Calculated properties

1. ThIr2As2 (P4/nmm): DFT (PBE) formation energy -0.76 eV/atom